Mn2IrCo2PdGa2 (space group #99) was studied in MACE-MPA-0 (machine-learned potential), where its average volume per atom equals 13.3 Å3/atom.
Rb3Sc3TiS8 (space group R-3m) was studied in r²SCAN+rVV10 shifted to the HSE06 gap, where its refractive index extrapolated to infinite wavelength equals 2.40, its high-frequency dielectric constant ε∞ equals 5.74, its refractive index n (λ = 589 nm) equals 2.85, its long-wavelength refractive-index anisotropy equals 0.238, its double refraction for 589 nm light equals 0.637 and its direct absorption edge (α = 1 μm⁻¹) equals 2.07 eV.
Free holes in Y3TaO7 (space group #63) was studied in r²SCAN + spin-orbit coupling, where its Seebeck coefficient S at T = 900 K and doping concentration 1e+18 cm⁻³ equals 747 μV K⁻¹, its Seebeck coefficient S at T = 900 K and doping concentration 1e+19 cm⁻³ equals 549 μV K⁻¹, its Seebeck coefficient S at T = 900 K and doping concentration 1e+20 cm⁻³ equals 353 μV K⁻¹ and its Seebeck coefficient S at T = 900 K and doping concentration 1e+21 cm⁻³ equals 170 μV K⁻¹.
Sr2NiAuIn4 (space group #38) was studied in r2SCAN, where its mean imaginary part of the interband dielectric function from 800 to 2500 nm equals 31.
Within rSCAN, MnPd (space group #123) (uniaxial [001] strain of +0.75%) is found to have a net magnetization of 0.00 μB/atom.
Within r2SCAN, Fe2SbTe3 (space group #6) is found to have a nearest-neighbour Fe–Sb distance of 2.54 Å and a nearest-neighbour Fe–Te distance of 2.54 Å.
Ag2ZnI4 (space group Pmn21) was studied in r²SCAN+rVV10, where its Pugh's ratio B/G equals 3.02, its longitudinal wave speed cL equals 2.24 km s⁻¹, its transverse wave speed cT equals 1.07 km s⁻¹, its average acoustic velocity equals 1.21 km s⁻¹, its ΘD equals 110 K and its κ_min equals 0.23 W/(m·K).
Within r2SCAN, Fe21Al2B6 (space group Fm-3m) is found to have a formation energy from the elements of -0.16 eV/atom.
Within r²SCAN with HSE06 band edges, Ce on Bi's site in Bi4V2O11 (space group Cm) (site 4b at 0 0.16 0) (remark: The perfect crystal gains by a distortion that a defect or a carrier set off in another calculation, so it is probably unstable at 0 K, and these numbers are for the undistorted form) is found to have an unpaired electron count at charge +1 of 0.00, an unpaired electron count at charge 0 of 1 and an unpaired electron count at charge -1 of 2.
Within r2SCAN, NaLiBaGeS4 (space group #82) is found to have an energy above the ground-state hull of 0.0 meV/atom, an energy of cohesion of 3.98 eV/atom and a crystallographic density Dx of 3.22 g/cc.
Ba3MgU2O9 (space group #164) was studied in r²SCAN+U, where its size of the spin moment per uranium atom with spin-orbit interaction included equals 0.82 Bohr magnetons.
RbCrF4 (space group #57) was studied in r²SCAN+U, where its formation energy from the elements equals -3.10 eV/atom.
KTlBr2 (space group #166) was studied in PBEsol, where its formation energy from the elements equals -1.37 eV/atom.
Cu2Sb2S5 (space group #12) was studied in r²SCAN+rVV10, where its interband contribution to ε2 at 3 eV equals 10 and its interband contribution to ε2 at 5 eV equals 7.4.
Ti6MoFe (space group I4/mmm) was studied in r2SCAN, where its formation energy from the elements equals -0.01 eV/atom.
LaYSbTe (space group #160) was studied in PBEsol, where its frequency of the lowest Γ-point optical mode (negative values denote imaginary frequencies) equals 109.8 cm⁻¹, its phonon-limited in-plane resistivity ρab at room temperature equals 21.07 micro-ohm cm, its phonon-limited electrical resistivity ρc at room temperature equals 19.56 micro-ohm cm, its electron-phonon coupling constant λ equals 0.243 and its conduction-electron mean free path at room temperature equals 9.943 nm.